LDA gives C4H24Cl2N8NiO8Te4 [P-1] (remark: another spin order may be lower) a magnetic moment of 0.89 μB per formula unit.

r2SCAN gives Ti4ScC4O [I4/m] a magnetic moment of 0.00 μB per formula unit.